DFT results

With r²SCAN+U+rVV10, we obtain for CuPdBr4 [C2/m, monoclinic] a shortest Cu–Br distance of 2.42 Å and a shortest Pd–Br distance of 2.45 Å.
Calculations on Sr3InO [C2/c, monoclinic] with r²SCAN+rVV10 yield a shear modulus G of 12.3 GPa, a Young's modulus of elasticity of 32.2 GPa, a Poisson's ratio (μ) of 0.31, a mass density of 4.11 g/cm³, a hydrostatic bulk modulus of 28.1 GPa and a universal elastic anisotropy (AU) of 1.9.
Calculations on a C-for-As substitution (C(As)) in luzonite-type Ga0.75Al0.25As (in the growth regime where the defect forms most readily) with r²SCAN with HSE06 band edges yield an E_form (EF at midgap) of 1.34 eV.
Calculations on a neutral Tl antisite on the Te site (Tl(Te)) (site 2 of 4) in Tl2SnTe5 [Fmmm, orthorhombic] (32-site supercell, all Δμ = 0 relative to the elemental phases) with LDA (remark: doubtful: it includes the strain energy of another functional's geometry) yield a defect formation energy of 0.01 eV.
With LDA, we obtain for Al3P2As [P63mc, hexagonal] a CBM effective mass of 0.33 m₀.
Calculations on MgAl2Br8 [C2/c, monoclinic] with r²SCAN+rVV10 yield a V/N of 30.3 Å³/atom.
With r²SCAN+U, we obtain for FeIn2TiO6 [P1, triclinic] a shortest Ti–O distance of 1.90 Å, a shortest Fe–O distance of 2.00 Å and a shortest In–O distance of 2.10 Å.
Calculations on Sr4MoO6 [C2/c] with r²SCAN+U yield a V/N of 15.2 Å³/atom.
Calculations on Pt7Ag [Fm-3m, cubic] with AM05 (remark: doubtful) yield an electronic DOS in a window of about ±0.2 eV centered on the Fermi energy of 1.304 states/eV per atom.
With r2SCAN, we obtain for CrRh5Ga4 [Pmmm] a B0 of 202 GPa.
Calculations on Ta2GaSb3 [P-4m2, tetragonal] with r2SCAN (remark: metallic, and in good metals electrons carry most of the heat) yield a bulk/shear modulus ratio of 1.53, a speed of sound (longitudinal) of 4.69 km s⁻¹, a sound velocity vT (shear mode) of 2.78 km s⁻¹, a mean sound speed of 3.07 km s⁻¹, a Debye characteristic temperature of 335 K and a minimum lattice thermal conductivity κ_min of 0.76 W/m-K.
Calculations on interstitial H in AgGaTeS [Cc] with r²SCAN+rVV10, against HSE06's band edges yield a distance of the deepest charge transition level from the closer band edge of 0.57 eV, a defect donor level below the conduction band edge of 0.57 eV, an acceptor ionization energy of 1.06 eV and a formation energy of H_i⁺ at the VBM of 0.80 eV.